compound, space group, theory, result
monoclinic Hg4Cd3STe6, "Cm, #8", PET-MAD-S 1.6 (machine-learned potential), unit cell volume (Z = 2) 947.0 Å³
orthorhombic Ga3Ir3Fe3Ti2Hf, "Imm2, #44", PBEsol, unit cell volume 323.0 Å³; number of formula units Z 2; volume per atom 13.46 Å³
TiNb2O7, P1, r2SCAN, unit cell volume 801.0 Å³; number of atoms in the cell 60
tetragonal VYSe4, "I41/a, #88", AM05, unit cell volume (Z = 4) 587.1 Å³; volume per atom 24.46 Å³
GaAlPSb, Pmm2, PBE, unit cell volume 100.8 Å³; number of atoms in the cell 4
tetragonal titanium(IV) oxide, "I4/m, #87", PBEsol, unit cell volume 818.6 Å³; number of atoms in the cell 72
Janus SnSSe, "P3m1, #156", optB88-vdW, unit cell volume 76.47 Å³; number of formula units Z 1; volume per atom 25.49 Å³
trigonal Li2MgO2, "P-3m1, #164", PBE+D3(BJ), unit cell volume 41.45 Å³; number of atoms in the cell 5
cubic perovskite GeTiO3, -, HSE06, unit cell volume 56.66 Å³; number of atoms in the cell 5; volume per atom 11.33 Å³
trigonal Mo32TeS63, "P3m1, #156", r2SCAN+rVV10, unit cell volume (Z = 1) 1750 Å³; volume per atom 18.23 Å³
CdZnSSe, P3m1, Stillinger-Weber (force field), unit cell volume 94.40 Å³; number of atoms in the cell 4; volume per atom 23.60 Å³
Sc4IrAu, P4/mmm, HSE06, unit cell volume (6 atoms) 123.8 Å³
monoclinic LaSrO, "C2/m, #12", r2SCAN+rVV10, unit cell volume 896.2 Å³; number of formula units Z 8; volume per atom 37.34 Å³
Y5Te8, C2/m, r2SCAN+rVV10, unit cell volume 928.5 Å³; number of atoms in the cell 26
rhombohedral Ga4InP3As2, "R3m, #160", PBE0, unit cell volume (hexagonal axes) 671.2 Å³; number of formula units Z 3; volume per atom 22.37 Å³
monoclinic Al4In2AsPSb4, "Cm, #8", HSE06, unit cell volume 682.3 Å³; number of atoms in the cell 24
cubic In5Mg3Pd4, "P-43m, #215", PBEsol, unit cell volume (Z = 1) 251.2 Å³
AgSbSe2, R-3m, r2SCAN+rVV10, unit cell volume (hexagonal axes) 281.0 Å³; number of formula units Z 3
CoIr3Sb4TeSe3, R3, HSE06, unit cell volume (hexagonal axes) 721.0 Å³; number of atoms in the cell 36
SrAl4, I4/mmm, r2SCAN, unit cell volume 221.9 Å³; number of atoms in the cell 10
Cd3HgSb4As2P2, Cm, r2SCAN, unit cell volume 592.6 Å³; number of atoms in the cell 24; volume per atom 24.69 Å³
orthorhombic hafnium(IV) carbide, "Immm, #71", MACE-MPA-0 (machine-learned potential), unit cell volume 50.29 Å³; number of atoms in the cell 4
hexagonal WPF, "P-6m2, #187", rev-vdW-DF2, unit cell volume (6 atoms) 89.86 Å³
trigonal SnGaEuH, "P3m1, #156", r2SCAN, unit cell volume 83.76 Å³; number of atoms in the cell 4; volume per atom 20.94 Å³